First-principles data

At the r2SCAN+rVV10 level, trigonal HgPd2Te3 (space group P-3m1, #164) shows a cell volume V of 293.6 Å³ and a number of formula units Z of 2. At the r2SCAN+rVV10 level, rhombohedral CoAuSe2 (space group R-3m, #166) shows a unit cell volume (hexagonal axes) of 232.7 Å³, a number of atoms in the cell of 12 and a volume per atom of 19.39 Å³. According to r2SCAN, monoclinic Y2TaNbO8 (space group P2, #3) has a unit cell volume of 147.1 Å³ and a number of formula units Z of 1. At the r2SCAN+rVV10 level, triclinic KNaBiS2 (space group P-1, #2) shows a unit cell volume of 286.0 Å³, a number of atoms in the cell of 10 and a volume per atom of 28.60 Å³.